DFT results

Compound & Symmetry & Theory & Result \\
\hline
NiCdF6 & P312 & r2SCAN+U & density 4.75 g/cm³; energy above competing phases 8 meV/atom \\
Cs4AgSnBi2 & Pma2 & r2SCAN+rVV10 & density 5.52 g/cm³; energy above competing phases 46 meV/atom; cohesive energy 2.28 eV/atom; states at Fermi level 0.05 per eV per atom \\
NiAg2F4 & I4/mmm & r2SCAN+rVV10 & density 6.34 g/cm³; energy above competing phases 43 meV/atom; cohesive energy 3.72 eV/atom \\
Ti3Pd2Si3 & Cmcm & r²SCAN & density 6.11 g/cm³; cohesive energy 5.32 eV/atom; states at Fermi level 0.619 per eV per atom \\
Rh3In2S2 & R-3m & r²SCAN & density 8.03 g/cm³; energy above competing phases -42 meV/atom; cohesive energy 4.48 eV/atom; states at Fermi level 0.46 per eV per atom \\
SiH2Br2 & Aea2 & r2SCAN+D4 & density 2.54 g/cm³; energy above competing phases 4 meV/atom \\
NbTaSe & P4/nmm & r2SCAN+D4 & density 10.27 g/cm³; energy above competing phases -9 meV/atom; states at Fermi level 0.59 per eV per atom \\
EuAg2NaTe4 & I4mm & r2SCAN+rVV10 & density 6.89 g/cm³; energy above competing phases -6 meV/atom; cohesive energy 3.25 eV/atom; states at Fermi level 0.53 per eV per atom \\